{"formula": "TaFrBr6", "sg": "No. 15", "xc": "r2SCAN+rVV10", "electron m* at 3° relative to the a–b plane normal [mₑ]": 2.3, "electron mass parallel to the b-axis [mₑ]": 2.6, "me* (3° from [100]) [mₑ]": 3.0}
{"formula": "In3Te4", "sg": "R-3m", "case": "+1.5% uniaxial strain along [1-100], other dimensions held", "xc": "r2SCAN+D3(BJ)", "DOS within ~0.2 eV of EF [states/eV per atom]": 0.205, "strain energy [meV atom⁻¹]": 1.573, "uniaxial stress (+ tensile, − compressive) [GPa]": 1.008}
{"formula": "Zn5Ni3", "sg": "No. 65", "xc": "DFT-r2SCAN", "reflectance (λ = 450 nm) [%]": 44, "reflectance (λ = 550 nm) [%]": 43, "reflectance (λ = 633 nm) [%]": 55, "reflectance (λ = 650 nm) [%]": 57}
{"formula": "LaSrI2Br2", "sg": "No. 15", "xc": "r2SCAN+rVV10", "calculated band-gap energy (incl. SOC) [eV]": 0.00}